DFT results

formula  space group  case  theory  calculated band gap [eV]
BaLu2O6Sr2  I4/mmm, tetragonal  on the lattice of BaSr2Sc2O6  CAM-B3LYP+SOC  6.98
AsCuO4Pb  P-1, triclinic  -  r2SCANh  3.08
As2BaFeNi  I-4m2, tetragonal  -  DFT-HSE06  0.00
Rb2CrI5  Cm  -  DFT-HSE06  1.48
jarosite-type H6NaO14S2V3  -  -  DFT-HSE06  3.12
vacancy-ordered double perovskite rubidium hexabromostannate(IV)  -  on the r2SCAN+rVV10 structure  PBEsol-1/2  2.19
Na3Sr2YbBiAs2  Amm2  -  DFT-HSE06  0.88
AgTi  Cmme  on the lattice of MgTi  DFT-HSE06  0.00
BaCaO4Sr2  P4/mmm, tetragonal  -  HSE12  4.28
B2Ba2ClLuO6  P21/m, monoclinic  -  DFT-HSE06  5.83
Ba3CoO9Sn2  P-3m1, trigonal  -  DFT-HSE06  1.58
Li2Ta3  I4/mmm, tetragonal  on the lattice of Ta3Cu2  DFT-PBEsol  0.00
AlHSe2  Pm, monoclinic  -  DFT-HSE06  3.81
Au7Hg  I4/mmm, tetragonal  -  DFT-r2SCAN  0.00
AgCo3NbTa  R3m, rhombohedral  -  BEEF-vdW  0.00
BaHfO8V2  P-3m1, trigonal  -  DFT-HSE06  4.57
BaF11Np2  Ibam, orthorhombic  -  DFT-HSE06  0.20
CdHg2Se3  Cc, monoclinic  -  r2SCAN+rVV10  0.00
Na3AsSO3·7H2O  P21, monoclinic  -  DFT-HSE06  5.10
Cd3SSn3Te5  Cm, monoclinic  on the lattice of Sn3Ge3STe5  DFT-HSE06  0.00
Ga2Se6Zn3  R3, rhombohedral  +2% biaxial strain in the (10-10) plane  DFT (LDA)  0.96
Li2PtO2  Immm  -  DFT-r2SCAN  2.09
Cl7K3Sb  Cm, monoclinic  -  DFT-HSE06  0.87
WMoRh2  Cmmm  -  MS2  0.00
AuCs2K3O2Te  P-4m2, tetragonal  on the lattice of K3Rb2AuO2Te  HISS  2.89
AlO4Pt  I41md, tetragonal  -  DFT-HSE06  0.27
BaGaLaSe4  P21/m, monoclinic  -  DFT-HSE06  1.93
As2STe2  R-3m, rhombohedral  -  HSE06+D3  1.01
Zr4NiSi4  C2/m  -  DFT-HSE06  0.00
AlBa2(110) slab  C2/m, monoclinic  8.8 Å film  r2SCAN+rVV10  0.00
AgCl3CsLi  Cmcm, orthorhombic  -  DFT-HSE06  4.28
Ge2P4Sr3  P21/c, monoclinic  -  r2SCAN+rVV10  1.12